SevenNet-l3i5 (machine-learned potential) run on Sc2InGa3N6 (Pm) finished: unit-cell volume (Z = 1) = 131.2 Å³, volume per atom = 10.94 Å³